With DFT (r2SCAN), we obtain for Mn5Si3-type Zr5Si3 (P63/mcm) an ε1 at 633 nm of 2.7 and an imaginary part of the dielectric constant at a wavelength of 633 nm of 22.

Calculations on Sc3Hf2NbN6 (C2/m) with DFT (r2SCAN) yield an ε1 at 633 nm of -8.8 and an imaginary part of the dielectric constant at a wavelength of 633 nm of 4.6.